With DFT-LDA, we obtain for CuRu₃ (space group P6̄m2) a unit-cell volume (4 atoms) of 51.04 Å³ and a volume per atom of 12.76 Å³.
With MACE-MPA-0 (machine-learned potential), we obtain for CoAsP (space group P21/c) a unit-cell volume (Z = 4) of 172.6 Å³ and a volume per atom of 14.39 Å³.
With DFT (PBEsol), we obtain for Ag₂AuS₂Tl (space group C2/c) a unit-cell volume of 578.8 Å³ and a number of formula units Z of 4.
With r²SCAN+rVV10, we obtain for GaIn₃SSe₃ (space group P3m1) a unit-cell volume of 219.3 Å³ and a number of atoms in the cell of 8.
Calculations on WSe₃ (tungsten triselenide) (space group P4/ncc) with DFT (PBEsol) yield a unit-cell volume of 455.8 Å³ and a number of formula units Z of 4.
Calculations on O₆Pr₂RhSc (space group P2₁/c) with DFT (PBEsol) yield a unit-cell volume of 248.6 Å³ and a number of atoms in the cell of 20.
With r2SCAN meta-GGA, we obtain for Cr₄NbTi (space group F4̄3m) a unit-cell volume (Z = 4) of 324.0 Å³ and a volume per atom of 13.50 Å³.
With r²SCAN+D3(BJ), we obtain for Sr2Ca2Mg2Sb3As (space group Cm) a unit-cell volume of 599.5 Å³, a number of formula units Z of 2 and a volume per atom of 29.97 Å³.
With r2SCAN meta-GGA, we obtain for AuCl₂IKRb₃ (space group Pm) a unit-cell volume of 317.7 Å³ and a number of formula units Z of 1.
Calculations on CdHg₄S₃SeTe (space group C222) with r2SCAN meta-GGA yield a unit-cell volume of 1134 Å³, a number of formula units Z of 4 and a volume per atom of 28.36 Å³.
With PBE+U, we obtain for Eu6Ni16Si7 (space group Fm-3m) a unit-cell volume (116 atoms) of 1698 Å³ and a volume per atom of 14.64 Å³.
Calculations on GaHfNiPt (space group P6̄m2) with DFT (PBEsol) yield a unit-cell volume of 123.6 Å³, a number of atoms in the cell of 8 and a volume per atom of 15.45 Å³.
Calculations on PdSe₂Sn (space group R3̄m) with PET-OMAD-S (machine-learned potential) yield a unit-cell volume (hexagonal axes, 12 atoms) of 249.3 Å³ and a volume per atom of 20.77 Å³.
Calculations on In2Au2Pd (space group P-3m1) with DFT (PBEsol) yield a unit-cell volume of 99.99 Å³ and a number of atoms in the cell of 5.
Calculations on Ca2AuAg (space group Fm-3m) with r2SCAN meta-GGA yield a unit-cell volume of 384.7 Å³ and a number of formula units Z of 4.
Calculations on HfV3O9 (space group Ama2) with HSE06 hybrid DFT yield a unit-cell volume (52 atoms) of 994.2 Å³.
Calculations on Zr5CN4 (space group P63/mmc) with r2SCAN meta-GGA yield a unit-cell volume (Z = 2) of 246.2 Å³.
Calculations on GeP (germanium phosphide) (space group R3̄m) with BEEF-vdW yield a unit-cell volume (hexagonal axes, 12 atoms) of 283.5 Å³ and a volume per atom of 23.62 Å³.
With HSE06 hybrid DFT, we obtain for Cu2InBSe4 (space group I-4) a unit-cell volume (16 atoms) of 332.8 Å³.
With PET-OMat-S (machine-learned potential), we obtain for PbSi8C (space group R3m) a unit-cell volume (hexagonal axes) of 598.9 Å³, a number of atoms in the cell of 30 and a volume per atom of 19.96 Å³.
Calculations on Ca3Sc3Ge2TaO14 (space group P321) with MACE-MPA-0 (machine-learned potential) yield a unit-cell volume of 318.8 Å³ and a number of atoms in the cell of 23.
With BEEF-vdW, we obtain for Al₆CoGe₂ (space group P6̄2m) a unit-cell volume of 144.9 Å³, a number of formula units Z of 1 and a volume per atom of 16.11 Å³.
With r2SCAN meta-GGA, we obtain for FeGeYb (space group C2/m) (remark: doubtful) a unit-cell volume (Z = 4) of 223.3 Å³.
Calculations on C₂Na₁₃P₂Y₃ (space group P4/mmm) with r2SCAN meta-GGA yield a unit-cell volume (Z = 1) of 631.8 Å³ and a volume per atom of 31.59 Å³.
Calculations on Ho₂InNi (space group P4/mmm) with r2SCAN meta-GGA yield a unit-cell volume of 88.72 Å³, a number of atoms in the cell of 4 and a volume per atom of 22.18 Å³.
Calculations on CoNiRu (space group Imm2) with DFT (PBE) yield a unit-cell volume of 70.08 Å³, a number of atoms in the cell of 6 and a volume per atom of 11.68 Å³.
Calculations on tetragonal NbRu with r2SCAN meta-GGA yield a unit-cell volume of 31.62 Å³ and a number of formula units Z of 1.
With r²SCAN+rVV10, we obtain for CsYZn3Se5 (space group R3m) a unit-cell volume (hexagonal axes, 30 atoms) of 781.5 Å³.
With r²SCAN+rVV10, we obtain for Bi₂Hf₄Mn (space group I4/mcm) a unit-cell volume of 633.9 Å³ and a number of atoms in the cell of 28.
With r²SCAN+rVV10, we obtain for 3R-gallium selenide a unit-cell volume (hexagonal axes) of 294.2 Å³ and a number of atoms in the cell of 12.
With DFT (PBEsol), we obtain for Al3PAsSb (space group Cm) a unit-cell volume (24 atoms) of 575.3 Å³.
Calculations on IrSe2 (space group P42/mnm) with PET-MAD-S 1.6 (machine-learned potential) yield a unit-cell volume (6 atoms) of 122.8 Å³.